[r2SCAN+U] CoMnO4 (space group C2/c): electron effective mass along [100] = 2.1 m_0, electron effective mass me* along the b direction = 2.2 m_0
[r2SCAN + spin-orbit coupling] half-Heusler TaRhSn, holes (remark: The undoped crystal's own electrons and holes change the coefficient by 10 μV/K or more up to 10¹⁸ per cm³ at 900 K, and the second set's often at heavier doping and lower temperature too. Those values hang on the gap, and on giving electrons and holes the same relaxation time. HSE06 gives these bands a gap of 1.45 eV): thermopower at 600 K for a doping level of 1e+18 cm⁻³ = 803 μV/K, thermopower at 600 K for a doping level of 1e+19 cm⁻³ = 605 μV/K, thermopower at 600 K for a doping level of 1e+20 cm⁻³ = 410 μV/K, thermopower at 600 K for a doping level of 1e+21 cm⁻³ = 232 μV/K
[DFT (r2SCAN)] Cu8Au2Si (space group C2/m): avg. Bader vol. (Cu) = 11.3 Å³, avg. Bader vol. (Au) = 18.0 Å³, avg. Bader vol. (Si) = 13.4 Å³
[r2SCAN+rVV10 with HSE06 band edges] OsAl2 (001)/gallium antimonide (100) stack: band offset VBM(OsAl2) − VBM(GaSb) = -0.620 eV, band offset CBM(OsAl2) − CBM(GaSb) = -0.200 eV
[r2SCAN+U] Sr2BiNiO6 (space group I4/m): magnetic moment = 0.1 Bohr magnetons per atom
[r2SCAN + spin-orbit coupling] cobalt (Co) (space group P6/mmm): magnetic polarization J (spin only) = 1.91 T [experiment: Co (hcp, P63/mmc): saturation magnetisation = 1.76 T]
[r2SCAN+SOC] MoIrSi (space group Imma): cell volume per atom = 14 Å³/atom
[DFT (r2SCAN)] Sb3PoO9 (space group Cmcm): hole effective mass along the c axis = 2.9 m_0, hole effective mass along [010] = 6.2 m_0, effective mass of holes in the a direction = 8.2 m_0